First-principles data

With PBEsol+DMFT, we obtain for IrNi3Cu2 in P-3m1 a coefficient of the T-linear term in the electronic heat capacity of 40.272 mJ/(mol K²). Calculations on Ti4CoAg in P4/mmm with PBEsol+DMFT yield a coefficient of the T-linear term in the electronic heat capacity of 15.306 mJ/(mol K²).